Simulation summary

Task: estimate the PBEsol result for SrMgO2 (space group R-3m).
Answer: lowest optical phonon at the zone centre (negative if imaginary) 153.3 cm⁻¹

Q: What does r2SCAN give for In2BiSbSe4 (space group P2/m) (biaxially strained by -1.6% in the (001) plane)?
A: The lowest optical phonon at the zone centre (negative if imaginary) is -38.39 cm⁻¹.

Task: estimate the PBEsol result for TiV4W (space group F-43m) ((001)-plane biaxial strain: +2%, cell clamped out of plane).
Answer: lowest optical phonon at the zone centre (negative if imaginary) 143.2 cm⁻¹

Q: What does PBEsol give for LaLu2Zn (space group P4mm)?
A: The lowest optical phonon at the zone centre (negative if imaginary) is 72.51 cm⁻¹, the resistivity from phonons at 300 K (in the basal plane) is 47.44 μΩ cm, the resistivity from phonons at 300 K (along c) is 102.2 μΩ cm, the electron-phonon coupling constant λ is 0.511 and the electrons' mean free path at 300 K is 2.982 nm.

Task: estimate the PET-MAD-S 1.6 (machine-learned potential) result for InAl3P3Bi (space group P3m1) (at 3 GPa).
Answer: lowest optical phonon at the zone centre (negative if imaginary) 39.81 cm⁻¹

Task: estimate the HSE06 result for Hf2ZrGa3 (space group Cmmm) (+2.25% biaxial strain in the (001) plane).
Answer: lowest optical phonon at the zone centre (negative if imaginary) 104.6 cm⁻¹

Task: estimate the r2SCAN result for Au4Sn2Se3STe2 (space group P1) (in the Ag4Sn2Se3STe2 lattice).
Answer: lowest optical phonon at the zone centre (negative if imaginary) 31.92 cm⁻¹

Task: estimate the PBEsol result for Ni3Sn (space group I4/mmm) (biaxially strained by -3% in the (110) plane).
Answer: lowest optical phonon at the zone centre (negative if imaginary) 169.1 cm⁻¹

Q: What does HSE06 give for CsRbV2N4 (space group F-43m) (ε_[110] = +1%, uniaxial)?
A: The lowest optical phonon at the zone centre (negative if imaginary) is 74.39 cm⁻¹.

Q: What does r2SCAN give for Pb2Sn2SSe3 (space group Pmm2) (ε_[010] = +0.75%, uniaxial)?
A: The lowest optical phonon at the zone centre (negative if imaginary) is -112.8 cm⁻¹.

Q: What does HSE06 give for AgAl2O3Br (space group Cm)?
A: The lowest optical phonon at the zone centre (negative if imaginary) is 36.95 cm⁻¹.

Q: What does PBEsol give for Rb5CuO2Te (space group P4/mmm)?
A: The lowest optical phonon at the zone centre (negative if imaginary) is 44.79 cm⁻¹.

Q: What does HSE06 give for ZnGeSb (space group P-3m1)?
A: The lowest optical phonon at the zone centre (negative if imaginary) is 23.41 cm⁻¹.

Task: estimate the PBE0 result for MgCd2HgTe4 (space group Pm) (at 2 gigapascals).
Answer: lowest optical phonon at the zone centre (negative if imaginary) 21.26 cm⁻¹

Task: estimate the EAM (force field) result for ZrPd2Ag (space group I4/mmm).
Answer: lowest optical phonon at the zone centre (negative if imaginary) 129.7 cm⁻¹

Task: estimate the r2SCAN result for AlBN2 (space group Pmn21) (biaxially strained by -0.5% in the (001) plane).
Answer: lowest optical phonon at the zone centre (negative if imaginary) 292.0 cm⁻¹, mean lattice thermal conductivity at 300 K 67.78 W/(m K) and mean lattice thermal conductivity at 300 K with a single isotope of each element 69.31 W/(m K)